Within HSE06 + SOC, electron transport in calcium ferrite-type SrSc₂O₄ is found to have a S at carrier concentration 1e+18 cm⁻³ and T = 600 K of -570 uV/K, a S at carrier concentration 1e+19 cm⁻³ and T = 600 K of -373 uV/K, a S at carrier concentration 1e+20 cm⁻³ and T = 600 K of -186 uV/K and a S at carrier concentration 1e+21 cm⁻³ and T = 600 K of -54 uV/K.
Within r2SCAN + SOC, p-type transport in cubic Mg₆HfO₈ in Fm-3m, No. 225 is found to have a S at carrier concentration 1e+18 cm⁻³ and T = 600 K of 834 uV/K, a S at carrier concentration 1e+19 cm⁻³ and T = 600 K of 636 uV/K, a S at carrier concentration 1e+20 cm⁻³ and T = 600 K of 437 uV/K and a S at carrier concentration 1e+21 cm⁻³ and T = 600 K of 238 uV/K.
P-type transport in tetragonal Ta₃Ru₅B₂ in P4/mbm, No. 127 was studied in HSE06 + SOC, where its S at carrier concentration 1e+18 cm⁻³ and T = 600 K equals -9 uV/K, its S at carrier concentration 1e+19 cm⁻³ and T = 600 K equals -9 uV/K, its S at carrier concentration 1e+20 cm⁻³ and T = 600 K equals -10 uV/K and its S at carrier concentration 1e+21 cm⁻³ and T = 600 K equals -9 uV/K.
Electron transport in monoclinic PbZrO₃ in Cm, No. 8 was studied in HSE06 + SOC, where its S at carrier concentration 1e+18 cm⁻³ and T = 600 K equals -470 uV/K, its S at carrier concentration 1e+19 cm⁻³ and T = 600 K equals -275 uV/K and its S at carrier concentration 1e+20 cm⁻³ and T = 600 K equals -108 uV/K.
Within r2SCAN + SOC, electrons in Sr3MgPtO6 in R-3c (remark: The electrons are so heavy that they may hop rather than move in bands, which the calculation assumes) is found to have a S at carrier concentration 1e+18 cm⁻³ and T = 600 K of -861 uV/K, a S at carrier concentration 1e+19 cm⁻³ and T = 600 K of -663 uV/K, a S at carrier concentration 1e+20 cm⁻³ and T = 600 K of -465 uV/K and a S at carrier concentration 1e+21 cm⁻³ and T = 600 K of -267 uV/K.
Within r2SCAN + SOC, electron transport in rhombohedral MgHfN₂ in R-3m, No. 166 is found to have a S at carrier concentration 1e+18 cm⁻³ and T = 600 K of -582 uV/K, a S at carrier concentration 1e+19 cm⁻³ and T = 600 K of -384 uV/K, a S at carrier concentration 1e+20 cm⁻³ and T = 600 K of -196 uV/K and a S at carrier concentration 1e+21 cm⁻³ and T = 600 K of -61 uV/K.
Within r2SCAN + SOC, electron transport in X2-Sc₂SiO₅ in C2/c, No. 15 is found to have a S at carrier concentration 1e+18 cm⁻³ and T = 600 K of -739 uV/K, a S at carrier concentration 1e+19 cm⁻³ and T = 600 K of -540 uV/K, a S at carrier concentration 1e+20 cm⁻³ and T = 600 K of -342 uV/K and a S at carrier concentration 1e+21 cm⁻³ and T = 600 K of -143 uV/K.
Electron transport in trigonal Nd₂O₂S in P-3m1, No. 164 was studied in r2SCAN + SOC, where its S at carrier concentration 1e+18 cm⁻³ and T = 600 K equals -590 uV/K, its S at carrier concentration 1e+19 cm⁻³ and T = 600 K equals -392 uV/K, its S at carrier concentration 1e+20 cm⁻³ and T = 600 K equals -203 uV/K and its S at carrier concentration 1e+21 cm⁻³ and T = 600 K equals -67 uV/K.
Within r2SCAN + SOC, p-type transport in triclinic Hg₂(H₄TeO₆)(H₆TeO₆)·2H₂O in P-1, No. 2 is found to have a S at carrier concentration 1e+18 cm⁻³ and T = 600 K of 720 uV/K, a S at carrier concentration 1e+19 cm⁻³ and T = 600 K of 521 uV/K, a S at carrier concentration 1e+20 cm⁻³ and T = 600 K of 324 uV/K and a S at carrier concentration 1e+21 cm⁻³ and T = 600 K of 131 uV/K.
P-type transport in trigonal RbInW₂O₈ in P-3m1, No. 164 was studied in r2SCAN + SOC, where its S at carrier concentration 1e+18 cm⁻³ and T = 600 K equals 822 uV/K, its S at carrier concentration 1e+19 cm⁻³ and T = 600 K equals 623 uV/K, its S at carrier concentration 1e+20 cm⁻³ and T = 600 K equals 425 uV/K and its S at carrier concentration 1e+21 cm⁻³ and T = 600 K equals 226 uV/K.
P-type transport in wolframite-type MgMoO₄ in P2/c, No. 13 was studied in r2SCAN + SOC, where its S at carrier concentration 1e+18 cm⁻³ and T = 600 K equals 818 uV/K, its S at carrier concentration 1e+19 cm⁻³ and T = 600 K equals 620 uV/K, its S at carrier concentration 1e+20 cm⁻³ and T = 600 K equals 422 uV/K and its S at carrier concentration 1e+21 cm⁻³ and T = 600 K equals 228 uV/K.
Electron transport in orthorhombic Sr₄MgSi₂N₆ in Fddd, No. 70 was studied in r2SCAN + SOC, where its S at carrier concentration 1e+18 cm⁻³ and T = 600 K equals -468 uV/K, its S at carrier concentration 1e+19 cm⁻³ and T = 600 K equals -275 uV/K, its S at carrier concentration 1e+20 cm⁻³ and T = 600 K equals -125 uV/K and its S at carrier concentration 1e+21 cm⁻³ and T = 600 K equals -69 uV/K.
Within r2SCAN + SOC, p-type transport in ε-TaN in P-62m, No. 189 (remark: The undoped crystal's own electrons and holes change the coefficient by 10 μV/K or more up to 10²⁰ per cm³ at 300 K, up to 10²¹ at 600 K and up to 10²¹ at 900 K, and the second set's often at heavier doping and lower temperature too. Those values, of which some even have their sign reversed, hang on the overlap, and on giving electrons and holes the same relaxation time. r2SCAN can close a real gap. HSE06 gives these bands no gap) is found to have a S at carrier concentration 1e+18 cm⁻³ and T = 600 K of -2 uV/K, a S at carrier concentration 1e+19 cm⁻³ and T = 600 K of -2 uV/K, a S at carrier concentration 1e+20 cm⁻³ and T = 600 K of -2 uV/K and a S at carrier concentration 1e+21 cm⁻³ and T = 600 K of 0 uV/K.
Within HSE06 + SOC, p-type transport in monoclinic Li₃(TeO₃)(OH) in P2₁/m, No. 11 is found to have a S at carrier concentration 1e+18 cm⁻³ and T = 600 K of 730 uV/K, a S at carrier concentration 1e+19 cm⁻³ and T = 600 K of 532 uV/K, a S at carrier concentration 1e+20 cm⁻³ and T = 600 K of 335 uV/K and a S at carrier concentration 1e+21 cm⁻³ and T = 600 K of 152 uV/K.
Within r2SCAN + SOC, electrons in TlC6OF5 in P-1 is found to have a S at carrier concentration 1e+18 cm⁻³ and T = 600 K of -544 uV/K, a S at carrier concentration 1e+19 cm⁻³ and T = 600 K of -347 uV/K, a S at carrier concentration 1e+20 cm⁻³ and T = 600 K of -164 uV/K and a S at carrier concentration 1e+21 cm⁻³ and T = 600 K of -43 uV/K.
P-type transport in orthorhombic Bi₂SeS₂ in Immm, No. 71 was studied in HSE06 + SOC, where its S at carrier concentration 1e+18 cm⁻³ and T = 600 K equals 325 uV/K, its S at carrier concentration 1e+19 cm⁻³ and T = 600 K equals 342 uV/K, its S at carrier concentration 1e+20 cm⁻³ and T = 600 K equals 187 uV/K and its S at carrier concentration 1e+21 cm⁻³ and T = 600 K equals 70 uV/K.
Within r2SCAN + SOC, electron transport in cubic Sr₆HfO₈ in Fm-3m, No. 225 is found to have a S at carrier concentration 1e+18 cm⁻³ and T = 600 K of -505 uV/K, a S at carrier concentration 1e+19 cm⁻³ and T = 600 K of -310 uV/K, a S at carrier concentration 1e+20 cm⁻³ and T = 600 K of -146 uV/K and a S at carrier concentration 1e+21 cm⁻³ and T = 600 K of -88 uV/K.
Holes in C10H18CaO5 in P-1 was studied in r2SCAN + SOC (remark: The holes are so heavy that they may hop rather than move in bands, which the calculation assumes), where its S at carrier concentration 1e+18 cm⁻³ and T = 600 K equals 873 uV/K, its S at carrier concentration 1e+19 cm⁻³ and T = 600 K equals 674 uV/K, its S at carrier concentration 1e+20 cm⁻³ and T = 600 K equals 476 uV/K and its S at carrier concentration 1e+21 cm⁻³ and T = 600 K equals 275 uV/K.
Within r2SCAN + SOC, electron transport in tetragonal Mg₂HgZnSe₄ in I-42m, No. 121 is found to have a S at carrier concentration 1e+18 cm⁻³ and T = 600 K of -350 uV/K, a S at carrier concentration 1e+19 cm⁻³ and T = 600 K of -168 uV/K and a S at carrier concentration 1e+20 cm⁻³ and T = 600 K of -53 uV/K.
P-type transport in tetragonal YNbO₄ in I4₁/a, No. 88 was studied in HSE06 + SOC, where its S at carrier concentration 1e+18 cm⁻³ and T = 600 K equals 807 uV/K, its S at carrier concentration 1e+19 cm⁻³ and T = 600 K equals 608 uV/K, its S at carrier concentration 1e+20 cm⁻³ and T = 600 K equals 410 uV/K and its S at carrier concentration 1e+21 cm⁻³ and T = 600 K equals 215 uV/K.
Electron transport in rhombohedral SrCa₈Sb₆ in R-3, No. 148 was studied in r2SCAN + SOC, where its S at carrier concentration 1e+18 cm⁻³ and T = 600 K equals -665 uV/K, its S at carrier concentration 1e+19 cm⁻³ and T = 600 K equals -467 uV/K, its S at carrier concentration 1e+20 cm⁻³ and T = 600 K equals -273 uV/K and its S at carrier concentration 1e+21 cm⁻³ and T = 600 K equals -97 uV/K.
Within r2SCAN + SOC, p-type transport in rhombohedral Ag₆SbAsS₆ in R3, No. 146 is found to have a S at carrier concentration 1e+18 cm⁻³ and T = 600 K of 519 uV/K, a S at carrier concentration 1e+19 cm⁻³ and T = 600 K of 323 uV/K, a S at carrier concentration 1e+20 cm⁻³ and T = 600 K of 144 uV/K and a S at carrier concentration 1e+21 cm⁻³ and T = 600 K of 36 uV/K.
Electron transport in rhombohedral BiInS₂ in R-3m, No. 166 was studied in r2SCAN + SOC (remark: The undoped crystal's own electrons and holes change the coefficient by 10 μV/K or more up to 10²¹ per cm³ at 300 K, up to 10²¹ at 600 K and up to 10²¹ at 900 K, and the second set's often at heavier doping and lower temperature too. Those values hang on the overlap, and on giving electrons and holes the same relaxation time. r2SCAN can close a real gap. HSE06 gives these bands no gap), where its S at carrier concentration 1e+18 cm⁻³ and T = 600 K equals -3 uV/K, its S at carrier concentration 1e+19 cm⁻³ and T = 600 K equals -3 uV/K, its S at carrier concentration 1e+20 cm⁻³ and T = 600 K equals -3 uV/K and its S at carrier concentration 1e+21 cm⁻³ and T = 600 K equals -3 uV/K.
Within HSE06 + SOC, p-type transport in tetragonal SrAu₂O₄ in I4₁/a, No. 88 is found to have a S at carrier concentration 1e+18 cm⁻³ and T = 600 K of 820 uV/K, a S at carrier concentration 1e+19 cm⁻³ and T = 600 K of 622 uV/K, a S at carrier concentration 1e+20 cm⁻³ and T = 600 K of 425 uV/K and a S at carrier concentration 1e+21 cm⁻³ and T = 600 K of 240 uV/K.
P-type transport in orthorhombic WGe₂ in Pnma, No. 62 was studied in HSE06 + SOC, where its S at carrier concentration 1e+18 cm⁻³ and T = 600 K equals 8 uV/K, its S at carrier concentration 1e+19 cm⁻³ and T = 600 K equals 8 uV/K, its S at carrier concentration 1e+20 cm⁻³ and T = 600 K equals 13 uV/K and its S at carrier concentration 1e+21 cm⁻³ and T = 600 K equals 36 uV/K.
Electron transport in orthorhombic TlVO₃ in Pbcm, No. 57 was studied in HSE06 + SOC, where its S at carrier concentration 1e+18 cm⁻³ and T = 600 K equals -793 uV/K, its S at carrier concentration 1e+19 cm⁻³ and T = 600 K equals -594 uV/K, its S at carrier concentration 1e+20 cm⁻³ and T = 600 K equals -397 uV/K and its S at carrier concentration 1e+21 cm⁻³ and T = 600 K equals -204 uV/K.
Within r2SCAN + SOC, electrons in CdZnSe2 in R3m is found to have a S at carrier concentration 1e+18 cm⁻³ and T = 600 K of -308 uV/K, a S at carrier concentration 1e+19 cm⁻³ and T = 600 K of -135 uV/K and a S at carrier concentration 1e+20 cm⁻³ and T = 600 K of -43 uV/K.
P-type transport in orthorhombic KGaH₄ in Pnma, No. 62 was studied in HSE06 + SOC, where its S at carrier concentration 1e+18 cm⁻³ and T = 600 K equals 762 uV/K, its S at carrier concentration 1e+19 cm⁻³ and T = 600 K equals 564 uV/K, its S at carrier concentration 1e+20 cm⁻³ and T = 600 K equals 367 uV/K and its S at carrier concentration 1e+21 cm⁻³ and T = 600 K equals 179 uV/K.
Within HSE06 + SOC, electrons in MgGa2TeO6 in C2/c is found to have a S at carrier concentration 1e+18 cm⁻³ and T = 600 K of -616 uV/K, a S at carrier concentration 1e+19 cm⁻³ and T = 600 K of -418 uV/K, a S at carrier concentration 1e+20 cm⁻³ and T = 600 K of -225 uV/K and a S at carrier concentration 1e+21 cm⁻³ and T = 600 K of -69 uV/K.
Within HSE06 + SOC, electron transport in monoclinic InGeO₃ in C2/c, No. 15 is found to have a S at carrier concentration 1e+18 cm⁻³ and T = 600 K of -714 uV/K, a S at carrier concentration 1e+19 cm⁻³ and T = 600 K of -516 uV/K, a S at carrier concentration 1e+20 cm⁻³ and T = 600 K of -319 uV/K and a S at carrier concentration 1e+21 cm⁻³ and T = 600 K of -134 uV/K.
Within HSE06 + SOC, electron transport in monoclinic K₂TiHF₇ in P2₁/m, No. 11 (remark: The electrons are so heavy that they may hop rather than move in bands, which the calculation assumes) is found to have a S at carrier concentration 1e+18 cm⁻³ and T = 600 K of -929 uV/K, a S at carrier concentration 1e+19 cm⁻³ and T = 600 K of -731 uV/K, a S at carrier concentration 1e+20 cm⁻³ and T = 600 K of -532 uV/K and a S at carrier concentration 1e+21 cm⁻³ and T = 600 K of -333 uV/K.
P-type transport in orthorhombic La₂CuSbS₅ in Ima2, No. 46 was studied in r2SCAN + SOC, where its S at carrier concentration 1e+18 cm⁻³ and T = 600 K equals 768 uV/K, its S at carrier concentration 1e+19 cm⁻³ and T = 600 K equals 569 uV/K, its S at carrier concentration 1e+20 cm⁻³ and T = 600 K equals 371 uV/K and its S at carrier concentration 1e+21 cm⁻³ and T = 600 K equals 176 uV/K.